Computed values

At the r2SCAN meta-GGA level, Au1 Ca1 In1 (Pnma) shows an interband ε2 (0.5 eV) of 59, an interband ε2 (0.75 eV) of 46, an interband ε2 (1 eV) of 36, an interband ε2 (1.25 eV) of 30, an interband ε2 (1.5 eV) of 21 and an interband ε2 (2 eV) of 18.
At the r2SCAN meta-GGA level, ZnSc4N2S (P-6m2) shows an interband ε2 (3 eV) of 7.4 and an interband ε2 (5 eV) of 7.3.
According to r2SCAN meta-GGA, La2Au3ZnSi4 (P-4m2) has an interband ε2 (3 eV) of 16 and an interband ε2 (5 eV) of 6.9.
At the r2SCAN meta-GGA level, Hf4 Rh5 Y1 (P4/mmm) shows an interband ε2 (0.5 eV) of 62, an interband ε2 (0.75 eV) of 65, an interband ε2 (1 eV) of 31, an interband ε2 (1.25 eV) of 15, an interband ε2 (1.5 eV) of 13 and an interband ε2 (2 eV) of 11.
According to r2SCAN meta-GGA, Ga1 Pt3 Rh1 (Cmcm) has an interband ε2 (0.5 eV) of 87, an interband ε2 (0.75 eV) of 73, an interband ε2 (1 eV) of 61, an interband ε2 (1.25 eV) of 56, an interband ε2 (1.5 eV) of 40 and an interband ε2 (2 eV) of 30.
At the r2SCAN meta-GGA level, Cu1 In1 (C2/m) shows an interband ε2 (3 eV) of 10 and an interband ε2 (5 eV) of 4.8.
According to r2SCAN meta-GGA, Ge2 Ru1 Sm2 (C2/m) has an interband ε2 (0.5 eV) of 31, an interband ε2 (0.75 eV) of 32, an interband ε2 (1 eV) of 25, an interband ε2 (1.25 eV) of 21, an interband ε2 (1.5 eV) of 19 and an interband ε2 (2 eV) of 15.
At the r2SCAN meta-GGA level, Gd1 Pd2 Si2 (I4/mmm) shows an interband ε2 (3 eV) of 7.6 and an interband ε2 (5 eV) of 7.4.
According to r2SCAN meta-GGA, In1 Mg4 (I4/m) has an interband ε2 (3 eV) of 3.9 and an interband ε2 (5 eV) of 0.76.
According to r2SCAN meta-GGA, Br1 Co2 Gd2 (P-6m2) has an interband ε2 (3 eV) of 12 and an interband ε2 (5 eV) of 4.8.
According to r2SCAN meta-GGA, Ga1 Mg1 Rh1 (P-6m2) has an interband ε2 (0.5 eV) of 5.8, an interband ε2 (0.75 eV) of 3.8, an interband ε2 (1 eV) of 15, an interband ε2 (1.25 eV) of 18, an interband ε2 (1.5 eV) of 17 and an interband ε2 (2 eV) of 17.
At the r2SCAN meta-GGA level, Ir1 Mg6 Pt2 (P-3m1) shows an interband ε2 (3 eV) of 9.4 and an interband ε2 (5 eV) of 5.3.
According to r2SCAN meta-GGA, Nb2 Ni1 Rh1 (P4/mmm) has an interband ε2 (0.5 eV) of 65, an interband ε2 (0.75 eV) of 40, an interband ε2 (1 eV) of 41, an interband ε2 (1.25 eV) of 41, an interband ε2 (1.5 eV) of 42 and an interband ε2 (2 eV) of 31.
At the r2SCAN meta-GGA level, As2 Pb1 Zn2 (P-3m1) shows an interband ε2 (0.5 eV) of 0.28, an interband ε2 (0.75 eV) of 2.3, an interband ε2 (1 eV) of 1.8, an interband ε2 (1.25 eV) of 5.8, an interband ε2 (1.5 eV) of 14 and an interband ε2 (2 eV) of 29.
At the r2SCAN meta-GGA level, Ag1 In1 Sn1 (Cm) shows an interband ε2 (3 eV) of 11 and an interband ε2 (5 eV) of 2.9.
According to r2SCAN meta-GGA, Ga2 Mn1 Ru3 (Cmmm) has an interband ε2 (0.5 eV) of 63, an interband ε2 (0.75 eV) of 63, an interband ε2 (1 eV) of 58, an interband ε2 (1.25 eV) of 28, an interband ε2 (1.5 eV) of 19 and an interband ε2 (2 eV) of 15.
According to r2SCAN meta-GGA, Cu2 Pd3 Zn1 (P4/mmm) has an interband ε2 (0.5 eV) of 11, an interband ε2 (0.75 eV) of 18, an interband ε2 (1 eV) of 30, an interband ε2 (1.25 eV) of 35, an interband ε2 (1.5 eV) of 29 and an interband ε2 (2 eV) of 18.
According to r2SCAN meta-GGA, Al2 Ga5 Zn2 (Ima2) has an interband ε2 (3 eV) of 11 and an interband ε2 (5 eV) of 2.3.
At the r2SCAN meta-GGA level, Mg1 Sc1 Zr1 (P4/nmm) shows an interband ε2 (0.5 eV) of 44, an interband ε2 (0.75 eV) of 56, an interband ε2 (1 eV) of 44, an interband ε2 (1.25 eV) of 36, an interband ε2 (1.5 eV) of 31 and an interband ε2 (2 eV) of 22.
At the r2SCAN+rVV10 level, Ba5O4 (I4/m) shows an interband ε2 (3 eV) of 2.7 and an interband ε2 (5 eV) of 2.4.
According to r2SCAN meta-GGA, Cu1 Ge4 Ni2 (R-3m) has an interband ε2 (3 eV) of 16 and an interband ε2 (5 eV) of 9.2.
At the r2SCAN meta-GGA level, La5 Mg1 S8 (I-4) shows an interband ε2 (0.5 eV) of 11, an interband ε2 (0.75 eV) of 5.1, an interband ε2 (1 eV) of 2.0, an interband ε2 (1.25 eV) of 1.6, an interband ε2 (1.5 eV) of 1.2 and an interband ε2 (2 eV) of 1.1.
At the r2SCAN meta-GGA level, Zr10GeBi6 (P-31m) shows an interband ε2 (3 eV) of 13 and an interband ε2 (5 eV) of 13.
According to r2SCAN meta-GGA, Fe1 P3 (Im-3) has an interband ε2 (3 eV) of 15 and an interband ε2 (5 eV) of 16.
According to r2SCAN meta-GGA, La1 Mg1 Sc1 Zn1 (P4mm) has an interband ε2 (3 eV) of 7.7 and an interband ε2 (5 eV) of 6.8.
According to r2SCAN meta-GGA, Dy1 Ru2 Si2 (I4/mmm) has an interband ε2 (0.5 eV) of 38, an interband ε2 (0.75 eV) of 31, an interband ε2 (1 eV) of 19, an interband ε2 (1.25 eV) of 15, an interband ε2 (1.5 eV) of 9.5 and an interband ε2 (2 eV) of 15.
According to r2SCAN+rVV10, ZrTe2 (C2/m) has an interband ε2 (3 eV) of 17 and an interband ε2 (5 eV) of 11.
At the r2SCAN meta-GGA level, GdRuSi (P4/nmm) shows an interband ε2 (0.5 eV) of 27, an interband ε2 (0.75 eV) of 29, an interband ε2 (1 eV) of 23, an interband ε2 (1.25 eV) of 21, an interband ε2 (1.5 eV) of 17 and an interband ε2 (2 eV) of 15.
At the r2SCAN meta-GGA level, Ge1 P1 Ta4 (P4/mcc) shows an interband ε2 (3 eV) of 20 and an interband ε2 (5 eV) of 11.
According to r2SCAN meta-GGA, Fe1 Ti2 V1 (P4/mmm) has an interband ε2 (0.5 eV) of 25, an interband ε2 (0.75 eV) of 19, an interband ε2 (1 eV) of 26, an interband ε2 (1.25 eV) of 34, an interband ε2 (1.5 eV) of 38 and an interband ε2 (2 eV) of 27.
According to r2SCAN meta-GGA, B1 Ir1 Mg1 Pd2 (P4/mmm) has an interband ε2 (0.5 eV) of 29, an interband ε2 (0.75 eV) of 35, an interband ε2 (1 eV) of 45, an interband ε2 (1.25 eV) of 37, an interband ε2 (1.5 eV) of 37 and an interband ε2 (2 eV) of 28.
According to r2SCAN meta-GGA, Ca2 Ga5 Pd1 (Cmcm) has an interband ε2 (3 eV) of 14 and an interband ε2 (5 eV) of 5.3.